| Formula | Symmetry | Theory | Remark | Result |
|---|---|---|---|---|
| CaZrN2 | R-3m | r2SCAN + spin-orbit coupling | The undoped crystal's own electrons and holes change the coefficient by 10 μV/K or more up to 10¹⁸ per cm³ at 900 K, and the second set's often at heavier doping and lower temperature too. Those values hang on the gap, and on giving electrons and holes the same relaxation time. r2SCAN usually makes a gap too narrow. HSE06 gives these bands a gap of 1.38 eV | undoped Seebeck coefficient (600 K) -256 μV/K; undoped Seebeck coefficient (900 K) -206 μV/K |
| La2Nb2O5Se2 | I4/mmm | r2SCAN meta-GGA | - | width of hyperbolic range 0.75 eV; mean interband ε2 from 800 to 2500 nm 5.3 |